Crystal	Symmetry	Theory	Result
monoclinic CsRbNiCl4	P21/m, No. 11	r2SCAN+U+rVV10	electron DOS mass m_de 24 m₀; effective conduction band density of states (300 K) 2.9e+21 per cm³; gap to the next-higher conduction band in the same spin channel 0.00 eV; hole effective mass m_p* 6.2 m₀; effective hole mass for density of states calculations 4.9 m₀; N_v at 300 K 2.7e+20 per cm³
Li4PrEr3Te8	R-3m	r2SCAN+rVV10	electron DOS mass m_de 0.90 m₀; effective conduction band density of states (300 K) 2.2e+19 per cm³; CB1–CB2 separation 0.00 eV; hole effective mass m_p* 0.57 m₀; effective hole mass for density of states calculations 1.6 m₀; N_v at 300 K 5e+19 per cm³
monoclinic Tl2MoBr4Cl2	C2/m, No. 12	r2SCAN+U+rVV10	electron DOS mass m_de 2.1 m₀; effective conduction band density of states (300 K) 7.9e+19 per cm³; gap to the next-higher conduction band in the same spin channel 1.30 eV; hole effective mass m_p* 1.4 m₀; effective hole mass for density of states calculations 1.4 m₀; N_v at 300 K 4.4e+19 per cm³
rhombohedral YZnAsO	R-3m, No. 166	r2SCAN	electron DOS mass m_de 1.5 m₀; effective conduction band density of states (300 K) 4.8e+19 per cm³; CB1–CB2 separation 0.63 eV; hole effective mass m_p* 0.44 m₀; effective hole mass for density of states calculations 1.1 m₀; N_v at 300 K 3e+19 per cm³
CeV2O6(IO3)	Pbcm	r2SCAN	electron DOS mass m_de 15 m₀; effective conduction band density of states (300 K) 1.4e+21 per cm³; gap to the next-higher conduction band in the same spin channel 0.00 eV; energy of the opposite-spin conduction band minimum above the CBM 0.01 eV; effective hole mass for density of states calculations 24 m₀; N_v at 300 K 2.9e+21 per cm³
InAl4Te7	Pmn21	r2SCAN+rVV10	electron DOS mass m_de 2.7 m₀; effective conduction band density of states (300 K) 1.1e+20 per cm³; gap to the next-higher conduction band in the same spin channel 0.00 eV; hole effective mass m_p* 3.2 m₀; effective hole mass for density of states calculations 3.9 m₀; N_v at 300 K 1.9e+20 per cm³
CaHg3F8	Pm-3m	r2SCAN	electron DOS mass m_de 0.42 m₀; effective conduction band density of states (300 K) 6.9e+18 per cm³; CB1–CB2 separation 3.29 eV; hole effective mass m_p* 9.8 m₀; effective hole mass for density of states calculations 22 m₀; N_v at 300 K 2.5e+21 per cm³
Rb3CeU2S6	C2/m	r2SCAN+rVV10	electron DOS mass m_de 0.64 m₀; effective conduction band density of states (300 K) 1.3e+19 per cm³; gap to the next-higher conduction band in the same spin channel 0.36 eV; energy of the opposite-spin conduction band minimum above the CBM 0.37 eV; hole effective mass m_p* 2.7 m₀; effective hole mass for density of states calculations 5.6 m₀